Simulation summary

At the r²SCAN level, ZnHf₂O₅ in Cmc2₁ shows a unit cell volume of 1827 Å³ and a number of formula units Z of 20.
According to SevenNet-l3i5 (machine-learned potential), Cu₂Ti₃O₈ in C2/m has a unit cell volume of 295.2 Å³, a number of formula units Z of 2 and a volume per atom of 11.35 Å³.
According to MS1, NiIn₂ in Fm3̄m has a unit cell volume of 232.4 Å³ and a number of atoms in the cell of 12.
According to GFN1-xTB (tight binding), In2AsP in P-4m2 has a unit cell volume of 109.0 Å³ and a number of formula units Z of 1.
At the rev-vdW-DF2 level, Li2PdAg2 in R-3m shows a unit cell volume (hexagonal axes) of 230.9 Å³ and a number of atoms in the cell of 15.
According to r²SCAN, Li₅NiN₂ in P2/m has a unit cell volume (8 atoms) of 82.96 Å³.
According to PBEsol, RbBrF in I4/mmm has a unit cell volume (12 atoms) of 314.6 Å³.
According to r²SCAN, IrB2 in Pmmn has a unit cell volume (Z = 2) of 57.12 Å³.